First-principles data

| compound | symmetry | method | result |
|---|---|---|---|
| YSc3 | Imm2 | r2SCAN meta-GGA | nearest neighbours (Sc–Sc) 3.32 Å; nearest neighbours (Y–Sc) 3.34 Å |
| Fe2 Mn4 Sb3 | P-4m2 | r2SCAN meta-GGA | nearest neighbours (Fe–Sb) 2.70 Å; nearest neighbours (Mn–Sb) 2.74 Å |
| C17H17BrO3 | P-1 | r2SCAN+rVV10 | nearest neighbours (C–H) 1.08 Å; nearest neighbours (C–O) 1.21 Å; nearest neighbours (C–C) 1.38 Å; nearest neighbours (C–Br) 1.90 Å |
| SbH3C2O4F6 | Cc | r2SCAN+rVV10 | nearest neighbours (H–O) 0.99 Å; nearest neighbours (C–O) 1.20 Å; nearest neighbours (H–F) 1.61 Å; nearest neighbours (Sb–F) 1.87 Å |
| Bi1 Cu4 Fe1 Pb1 S6 | Pmc21 | r2SCAN meta-GGA | nearest neighbours (Fe–S) 2.26 Å; nearest neighbours (Cu–S) 2.27 Å; nearest neighbours (Bi–S) 2.60 Å; nearest neighbours (Pb–S) 3.01 Å |
| Ca2InNbO6 | P21/c | r2SCAN meta-GGA | nearest neighbours (Nb–O) 1.98 Å; nearest neighbours (In–O) 2.15 Å; nearest neighbours (Ca–O) 2.32 Å |
| Ac3 Ce1 O6 | R-3 | r2SCAN+U | nearest neighbours (Ce–O) 2.39 Å; nearest neighbours (Ac–O) 2.48 Å |
| Ge2 Ni2 Sc1 Si1 | I4/mmm | r2SCAN meta-GGA | nearest neighbours (Ni–Si) 2.22 Å; nearest neighbours (Ni–Ge) 2.29 Å; nearest neighbours (Sc–Si) 2.94 Å |
| Ba3Sr5Cu4Co4O24 | Cm | r2SCAN+U | nearest neighbours (Co–O) 1.72 Å; nearest neighbours (Cu–O) 1.91 Å; nearest neighbours (Sr–O) 2.63 Å; nearest neighbours (Ba–O) 2.74 Å |
| cubic CaZrF6 | - | r2SCAN meta-GGA | nearest neighbours (Zr–F) 2.01 Å; nearest neighbours (Ca–F) 2.25 Å |
| Sr2CuRh3O8 | Cm | r2SCAN+U | nearest neighbours (Cu–O) 1.91 Å; nearest neighbours (Rh–O) 1.99 Å; nearest neighbours (Sr–O) 2.34 Å |
| YMn3B2 | P6/mmm | r2SCAN meta-GGA | nearest neighbours (Mn–B) 2.17 Å; nearest neighbours (Y–B) 3.02 Å |